* Pd4Ag5 (space group I4/mmm): PBEsol+DMFT largest long-lived d-shell local moment in the paramagnetic state 0.000 μ_B, largest instantaneous d-shell magnetic moment 0.569 μ_B, quasiparticle mass enhancement 1/Z 1.024
* tetragonal MnFe₇ (space group I4/mmm, #139), +5.4% shear strain between [100] and [001]: PBEsol+DMFT largest long-lived d-shell local moment in the paramagnetic state 1.865 μ_B, largest instantaneous d-shell magnetic moment 2.645 μ_B
* Heusler-type trimanganese silicide, -1.2% uniaxial strain along [001]: PBEsol+DMFT largest long-lived d-shell local moment in the paramagnetic state 2.188 μ_B, largest instantaneous d-shell magnetic moment 2.676 μ_B
* Ni3Cu2 (space group R-3m): PBEsol+DMFT largest long-lived d-shell local moment in the paramagnetic state 0.322 μ_B, largest instantaneous d-shell magnetic moment 1.033 μ_B, quasiparticle mass enhancement 1/Z 2.168
* FePd2Ni6 (space group C2/m): PBEsol+DMFT largest long-lived d-shell local moment in the paramagnetic state 2.712 μ_B, largest instantaneous d-shell magnetic moment 2.883 μ_B
* Ti2PtAl3 (space group R-3m): PBEsol+DMFT largest long-lived d-shell local moment in the paramagnetic state 0.363 μ_B, largest instantaneous d-shell magnetic moment 1.675 μ_B, quasiparticle mass enhancement 1/Z 1.284
* SrRu2O6 (space group P-31m), +2.25% shear strain between [1-100] and [0001]: PBEsol+DMFT largest long-lived d-shell local moment in the paramagnetic state 0.791 μ_B, largest instantaneous d-shell magnetic moment 1.858 μ_B, quasiparticle mass enhancement 1/Z 1.927
* tetragonal ZrMnPt₂ (space group P4/mmm, #123), neutral Cᵢ, 32-atom cell: PBEsol+DMFT largest long-lived d-shell local moment in the paramagnetic state 3.213 μ_B, largest instantaneous d-shell magnetic moment 3.444 μ_B
* L12 CrPt3 (space group Pm-3m), Co substituting for Cr, 1 in 8: PBEsol+DMFT largest long-lived d-shell local moment in the paramagnetic state 3.521 μ_B, largest instantaneous d-shell magnetic moment 3.764 μ_B
* Co2Ga2Ge (space group P-3m1), -2% biaxial strain in the (0001) plane: PBEsol+DMFT largest long-lived d-shell local moment in the paramagnetic state 0.127 μ_B, largest instantaneous d-shell magnetic moment 1.349 μ_B, quasiparticle mass enhancement 1/Z 1.315
* orthorhombic LaScNi₁₀ (space group Pmmm, #47), neutral V_Ni (site 1 of 5), 24-atom cell: PBEsol+DMFT largest long-lived d-shell local moment in the paramagnetic state 0.228 μ_B, largest instantaneous d-shell magnetic moment 1.029 μ_B
* monoclinic MoSn₂S₄Se₂ (space group C2/m, #12), -1% biaxial strain in the (001) plane: PBEsol+DMFT largest long-lived d-shell local moment in the paramagnetic state 1.318 μ_B, largest instantaneous d-shell magnetic moment 2.139 μ_B